Computed values

orthorhombic Cd₂ZnS₃ (Imm2, no. 44) by HSE -> calculated band gap 2.37 eV
Mg2Zn2TeS3 (Cm) by DD-r2SCANH -> calculated band gap 3.04 eV
tetragonal TiTaCu (P4/nmm, no. 129), pressure: 9 GPa by HSE -> calculated band gap 0.00 eV
tetragonal Fr₃Ca₂I₂Br₅ (I4/mmm, no. 139) by HSE -> calculated band gap 5.08 eV
monoclinic Na₂BiNpO₆ (P2₁/c, no. 14) by r²SCAN -> calculated band gap 0.50 eV
trigonal Ta₂Sn₂S₇Se (P3m1, no. 156), under uniaxial strain of -1.5% in the [112̄0] direction by HSE06+D3(BJ) -> calculated band gap 0.00 eV
InAl2N3 (P63mc) by G0W0 with spin-orbit coupling -> calculated band gap 2.78 eV
Zr₀.₉₅Sn₀.₀₅O₂ (P2₁/c, no. 14), disordered solid solution by HSE -> calculated band gap 5.05 eV
trigonal discandium carbide (P3̄m1, no. 164) by MN12-SX -> calculated band gap 0.00 eV
triclinic Ru₄Ta₃NbC₆ (P1, no. 1) by HSEsol -> calculated band gap 0.00 eV
orthorhombic AgScTeS (I2₁2₁2₁, no. 24) by HSE03 -> calculated band gap 1.66 eV
orthorhombic Cs₂VAs₂ (Ibam, no. 72) by r2SCAN+rVV10 -> calculated band gap 0.16 eV
rhombohedral In₇As₄Sb₃ (R3, no. 146) by PBEsol0 -> calculated band gap 1.03 eV
monoclinic InSb₃S₆ (P2₁/m, no. 11), two-dimensional (2D) nanosheet, 1-layer slab by HSE06+D3(BJ) -> calculated band gap 1.76 eV
tetragonal Fe₆PtNi (I4/mmm, no. 139) by PBEsol+SOC -> calculated band gap 0.00 eV
monoclinic K₄SnPbSe₂Te₂ (Pm, no. 6) by revM06 -> calculated band gap 2.80 eV
SrReN3 (C2/c) by r²SCAN -> calculated band gap 2.33 eV
ferrielectric CIPS by HSE -> calculated band gap 2.62 eV
MoNiB₂, (001)-oriented film, with a thickness of about 13 Å, orientation given in the ordered crystal's own axes by GGA-PBEsol -> calculated band gap 0.00 eV
monoclinic HgBeTe₂ (Cm, no. 8) by GW (G0W0 from r2SCAN) -> calculated band gap 1.72 eV
monoclinic SrMg₂Zn₂ (C2/m, no. 12) by LAK -> calculated band gap 0.00 eV
rhombohedral Al₄Si₃ (R3, no. 146) by r²SCAN -> calculated band gap 0.00 eV
hexagonal MgCu₃Ga₂ (P6₃/mmc, no. 194), (101̄0) surface, 3.6 Å thick by HISS -> calculated band gap 0.00 eV
orthorhombic C₁₄H₈Br₂O₂ (P2₁2₁2, no. 18) by HSE -> calculated band gap 3.52 eV